DFT results

Task: estimate the r2SCAN meta-GGA result for La3V2N6 (I4/mmm).
Answer: volume of the unit cell (Z = 2) 304.3 Å³ and volume per atom 13.83 Å³

Q: What does DFT (PBEsol) give for η-AuSn4 (Ccce)?
A: The unit cell volume (20 atoms) is 498.1 Å³.

Q: What does r2SCAN meta-GGA give for Ni₃Pd₂Ga₈ (Cmmm, no. 65)?
A: The unit cell volume (26 atoms) is 389.7 Å³.

Task: estimate the r2SCAN meta-GGA result for Zr₄BN₃ (R3̄m, no. 166).
Answer: unit cell volume (hexagonal axes) 305.0 Å³ and number of atoms in the cell 24

Task: estimate the r2SCAN meta-GGA result for V2Mn (P-3m1).
Answer: unit-cell volume 38.40 Å³ and number of formula units Z 1

Q: What does r2SCAN meta-GGA give for spinel LiTi₂O₄?
A: The unit cell volume (56 atoms) is 590.2 Å³.

Q: What does AM05 give for ScAlN₂ (P2/m, no. 10)?
A: The cell volume V is 117.7 Å³, the number of formula units Z is 3 and the volume per atom is 9.812 Å³.

Task: estimate the PET-OMAD-S (machine-learned potential) result for rock-salt CaTe (Fm-3m).
Answer: unit-cell volume 249.0 Å³ and number of atoms in the cell 8

Q: What does r2SCAN meta-GGA give for LaCoC2 (Cc)?
A: The cell volume (Z = 4) is 216.0 Å³.

Task: estimate the r2SCAN meta-GGA result for Mg₃CdPbO₆ (R3m, no. 160).
Answer: cell volume V (hexagonal axes, Z = 3) 453.6 Å³ and volume per atom 13.75 Å³

Task: estimate the PBE+D3(BJ) result for MgSnO₂ (P4mm, no. 99).
Answer: unit-cell volume (Z = 1) 68.37 Å³

Task: estimate the r2SCAN+U result for namansilite (NaMnSi₂O₆).
Answer: conventional cell volume (Z = 4) 425.6 Å³

Task: estimate the PET-OMAD-S (machine-learned potential) result for ordered Mo₀.₅W₀.₅Se₃ (P4mm, no. 99) (remark: doubtful: it relaxed to a cell whose proportions differ from the given one's by over 8%).
Answer: cell volume (8 atoms) 256.7 Å³

Q: What does MS-PBEl give for LiAlS₂O₈ (C2/m, no. 12) (remark: doubtful: it relaxed to a cell whose proportions differ from the given one's by over 8%)?
A: The conventional cell volume is 287.7 Å³, the number of formula units Z is 2 and the volume per atom is 11.99 Å³.

Task: estimate the r2SCAN+U+rVV10 result for SmTbMn₂O₆ (Pmc2₁, no. 26).
Answer: cell volume 230.0 Å³ and number of formula units Z 2

Q: What does PBEsol, at 300 K with vibrations, on the crystal relaxed again in that give for zircon (ZrSiO₄)?
A: The unit-cell volume (Z = 4) is 263.5 Å³ and the volume per atom is 10.98 Å³.

Q: What does DFT-LDA give for HfTeSe₂S₂ (P1̄, no. 2)?
A: The volume of the conventional unit cell is 282.7 Å³ and the number of formula units Z is 2.

Task: estimate the PET-OMAD-S (machine-learned potential) result for PtAl₄ (Ccce, no. 68).
Answer: conventional cell volume 346.6 Å³, number of formula units Z 4 and volume per atom 17.33 Å³

Task: estimate the DFT (PBE) result for RuPS (P2₁/c, no. 14).
Answer: volume of the conventional unit cell (Z = 4) 182.3 Å³

Task: estimate the DFT-LDA result for SrGa₂S₄ (I422, no. 97).
Answer: unit cell volume (14 atoms) 307.9 Å³

Q: What does r2SCAN meta-GGA give for Hf₂FeH₂ (I4/mmm, no. 139)?
A: The unit cell volume is 116.5 Å³ and the number of formula units Z is 2.

Q: What does DFT (PBE) give for Nd₅Mn₂B₂C₅ (Cmmm, no. 65)?
A: The volume of the conventional unit cell is 446.3 Å³ and the number of atoms in the cell is 28.

Q: What does r2SCAN+D3(BJ) give for Nb₃WS₈ (R3m, no. 160)?
A: The volume of the unit cell (hexagonal axes) is 682.5 Å³ and the number of formula units Z is 3.

Task: estimate the DFT (PBE) result for Co3S4 (Fd-3m).
Answer: cell volume V (Z = 8) 801.6 Å³ and volume per atom 14.31 Å³

Task: estimate the r2SCAN+U result for SrBi₄Cu₃O₁₂ (Im3̄, no. 204).
Answer: volume of the unit cell (Z = 2) 533.6 Å³ and volume per atom 13.34 Å³

Task: estimate the DFT (PBEsol) result for CrHf₂NbN₄ (C2/m, no. 12).
Answer: cell volume V 167.1 Å³ and number of formula units Z 2

Q: What does MACE-MPA-0 (machine-learned potential) give for TiIr₄Al₅ (P4/mmm, no. 123)?
A: The cell volume (10 atoms) is 141.4 Å³.

Task: estimate the MACE-MPA-0 (machine-learned potential) result for ordered Cs₀.₅Rb₀.₅Li₂As (Pmm2, no. 25).
Answer: unit cell volume 217.3 Å³ and number of atoms in the cell 8

Task: estimate the DFT (PBE) result for L10 NiCu.
Answer: volume of the conventional unit cell 22.71 Å³, number of atoms in the cell 2 and volume per atom 11.35 Å³

Q: What does DFT-LDA give for B1 ScAs?
A: The conventional cell volume (8 atoms) is 154.4 Å³.

Task: estimate the DFT (PBE) result for SrCeO3 (Pnma).
Answer: unit-cell volume (20 atoms) 324.6 Å³

Task: estimate the DFT (PBEsol) result for Ta₃NbC (C2/m, no. 12).
Answer: cell volume V (20 atoms) 306.3 Å³